{"formula": "TiSeS", "sg": "P2_1/m, #11", "xc": "r2SCAN+rVV10", "LSPR quality factor −ε′/ε″ (λ = 633 nm)": 0.13, "solar absorptance of an opaque sample [%]": 58, "visible light transmittance of a 10 nm film [%]": 48, "spectral extent of optical hyperbolicity [eV]": 0.00, "interband ε_2 averaged over 800–2500 nm": 13}